First-principles data

| formula | symmetry | method | ε1 at 633 nm | imaginary part of the dielectric function at 633 nm |
|---|---|---|---|---|
| NdIr₃B₂ | P6/mmm, hexagonal | DFT (r2SCAN) | 8.5 | 25 |